First-principles data

Ho₉CSb₅O₄ (P4/n) was studied in r2SCAN, where its density of states at the Fermi level with spin-orbit coupling equals 0.06 per eV per atom.
InAlAs₂ (Pna2₁) was studied in r2SCAN+rVV10, where its cell volume per atom equals 25.2 Å³ per atom.
RbCaTiCl₆ (C2/c) was studied in r2SCAN+U+rVV10, where its effective density of states at the valence band edge at 300 K equals 4.7e+20 per cm³, its valence-band separation Ev1 − Ev2 within the VBM spin channel equals 0.00 eV and its energy separation between the spin-up and spin-down valence-band maxima equals 1.87 eV.
Within r2SCAN, the KZr₂N₃(1 0 0) surface (I4/mmm) is found to have a surface formation energy of 1.21 J/m^2.
Within r2SCAN, BaSrZn₂O₂Se₂ (P3m1) is found to have a splitting of the top two valence bands of 0.00 eV.
PtSn4-type IrSn₄ (+1% uniaxial strain parallel to [001]) was studied in OFR2 (remark: doubtful), where its density of electronic states g(E) within roughly 0.2 eV on either side of the Fermi level equals 0.403 states/eV per atom.
Within HSE06, the antimony vacancy in BiSb₃Se₆ (P2₁/m) (2e (0.59, 0.25, 0.64)) is found to have a (+1/-3) charge transition level above the VBM of 0.29 eV and a (+1/-3) charge transition level below the CBM of 0.53 eV.
Within r2SCAN, the GdAg₂Si₂(0 0 1) surface (I4/mmm) (terminated by a half-occupied layer of Ag over Si) is found to have a m_loc of the uppermost Gd sites of 7.10 μ_B.